Simulation summary

When Cs2 Np1 Pd2 Te4 [C2/m] is calculated with r2SCAN+rVV10, the average partial charge on cesium by Bader partitioning is 0.74 e, the average partial charge on palladium by Bader partitioning is -0.19 e, the average partial charge on neptunium by Bader partitioning is 1.63 e and the average partial charge on tellurium by Bader partitioning is -0.68 e. We ran r²SCAN on Al1 Cd3 Pt4 [P4/mmm] and found that its average partial charge on platinum by Bader partitioning is -0.99 e, its average partial charge on cadmium by Bader partitioning is 0.57 e and its average partial charge on aluminum by Bader partitioning is 2.25 e. We ran r²SCAN on As1 Pd5 Sb1 [P4/mmm] and found that its average partial charge on palladium by Bader partitioning is -0.14 e, its average partial charge on antimony by Bader partitioning is 0.53 e and its average partial charge on arsenic by Bader partitioning is 0.17 e. When Se6 Sn1 Tl2 Zr2 [C2/m] is calculated with r2SCAN+rVV10, the average partial charge on thallium by Bader partitioning is 0.60 e, the average partial charge on zirconium by Bader partitioning is 2.03 e, the average partial charge on tin by Bader partitioning is 0.99 e and the average partial charge on selenium by Bader partitioning is -1.04 e. When Cs4HfTe4 [I-42m] is calculated with r2SCAN+rVV10, the average partial charge on cesium by Bader partitioning is 0.77 e, the average partial charge on hafnium by Bader partitioning is 1.73 e and the average partial charge on tellurium by Bader partitioning is -1.20 e. We ran r2SCAN+U on Li2SrUF8 [I-4] and found that its average partial charge on lithium by Bader partitioning is 0.92 e, its average partial charge on strontium by Bader partitioning is 1.73 e, its average partial charge on uranium by Bader partitioning is 2.92 e and its average partial charge on fluorine by Bader partitioning is -0.81 e. We ran r2SCAN+rVV10 on C₁₂H₈Br₂CuN₂O₅ [P1̄] and found that its average partial charge on nitrogen by Bader partitioning is -1.32 e, its average partial charge on hydrogen by Bader partitioning is 0.26 e, its average partial charge on copper by Bader partitioning is 1.21 e, its average partial charge on carbon by Bader partitioning is 0.47 e, its average partial charge on oxygen by Bader partitioning is -1.24 e and its average partial charge on bromine by Bader partitioning is -0.04 e. When Mn1 Rh1 Zr2 [P4/mmm] is calculated with r²SCAN, the average partial charge on zirconium by Bader partitioning is 1.29 e, the average partial charge on manganese by Bader partitioning is -0.80 e and the average partial charge on rhodium by Bader partitioning is -1.77 e. We ran r2SCAN+U on Co1 Mn4 O8 [R3̄m] and found that its average partial charge on cobalt by Bader partitioning is 1.42 e, its average partial charge on manganese by Bader partitioning is 1.88 e and its average partial charge on oxygen by Bader partitioning is -1.12 e. We ran r2SCAN+rVV10 on BaSrSn2Bi [Imm2] and found that its average partial charge on barium by Bader partitioning is 1.26 e, its average partial charge on strontium by Bader partitioning is 1.36 e, its average partial charge on tin by Bader partitioning is -0.74 e and its average partial charge on bismuth by Bader partitioning is -1.14 e. When K2ZrI6 [R-3] is calculated with r2SCAN+rVV10, the average partial charge on potassium by Bader partitioning is 0.86 e, the average partial charge on zirconium by Bader partitioning is 2.06 e and the average partial charge on iodine by Bader partitioning is -0.63 e. We ran r2SCAN+rVV10 on C₁₅H₁₂N₂O₂ [Cc] and found that its average partial charge on carbon by Bader partitioning is 0.24 e, its average partial charge on hydrogen by Bader partitioning is 0.11 e, its average partial charge on oxygen by Bader partitioning is -1.16 e and its average partial charge on nitrogen by Bader partitioning is -1.28 e. When Bi4 S7 Sb1 [Cm] is calculated with r2SCAN+rVV10, the average partial charge on bismuth by Bader partitioning is 1.29 e, the average partial charge on antimony by Bader partitioning is 1.21 e and the average partial charge on sulfur by Bader partitioning is -0.91 e. When Ti2Ni2In [P4/mbm] is calculated with r²SCAN, the average partial charge on titanium by Bader partitioning is 1.37 e, the average partial charge on nickel by Bader partitioning is -1.21 e and the average partial charge on indium by Bader partitioning is -0.31 e. When Ti2AgN [Cmcm] is calculated with r²SCAN, the average partial charge on titanium by Bader partitioning is 1.42 e, the average partial charge on silver by Bader partitioning is -0.89 e and the average partial charge on nitrogen by Bader partitioning is -1.94 e. When As3 Fe2 Se1 [Pm] is calculated with r²SCAN, the average partial charge on iron by Bader partitioning is 0.42 e, the average partial charge on arsenic by Bader partitioning is -0.15 e and the average partial charge on selenium by Bader partitioning is -0.40 e. When Au2 Ga4 La3 [C2/m] is calculated with r²SCAN, the average partial charge on lanthanum by Bader partitioning is 1.51 e, the average partial charge on gold by Bader partitioning is -1.35 e and the average partial charge on gallium by Bader partitioning is -0.46 e. We ran r2SCAN+U+rVV10 on F1 Ti1 [P3m1] and found that its average partial charge on titanium by Bader partitioning is 0.80 e and its average partial charge on fluorine by Bader partitioning is -0.80 e. We ran r²SCAN on Ga4 Rh1 Ru2 Y1 [R3̄m] and found that its average partial charge on yttrium by Bader partitioning is 1.71 e, its average partial charge on ruthenium by Bader partitioning is -0.88 e, its average partial charge on rhodium by Bader partitioning is -0.71 e and its average partial charge on gallium by Bader partitioning is 0.19 e. We ran r²SCAN on Cu1 H4 Mg1 Na1 [P2₁/m] and found that its average partial charge on sodium by Bader partitioning is 0.85 e, its average partial charge on magnesium by Bader partitioning is 1.68 e, its average partial charge on copper by Bader partitioning is -0.08 e and its average partial charge on hydrogen by Bader partitioning is -0.61 e. When Au3 Bi2 Sb1 [Cmcm] is calculated with r2SCAN+rVV10, the average partial charge on gold by Bader partitioning is -0.51 e, the average partial charge on bismuth by Bader partitioning is 0.52 e and the average partial charge on antimony by Bader partitioning is 0.49 e. We ran r²SCAN on Ge2 H1 La2 Sc2 [I4/mmm] and found that its average partial charge on lanthanum by Bader partitioning is 1.24 e, its average partial charge on scandium by Bader partitioning is 1.36 e, its average partial charge on germanium by Bader partitioning is -2.16 e and its average partial charge on hydrogen by Bader partitioning is -0.87 e. We ran r²SCAN on Au8 In1 Mn2 [C2/m] and found that its average partial charge on manganese by Bader partitioning is 1.03 e, its average partial charge on gold by Bader partitioning is -0.37 e and its average partial charge on indium by Bader partitioning is 0.92 e. When TiRh2Cd [P4/mmm] is calculated with r²SCAN, the average partial charge on titanium by Bader partitioning is 1.55 e, the average partial charge on rhodium by Bader partitioning is -0.92 e and the average partial charge on cadmium by Bader partitioning is 0.28 e.